Simulation summary

Formula & Space group & Functional & Unit cell volume (Z = 1) [Å³] & Volume per atom [Å³] \\
\hline
NiAuPd$_3$Al & P$\bar{6}$m2 & r2SCAN & 89.08 & 14.85 \\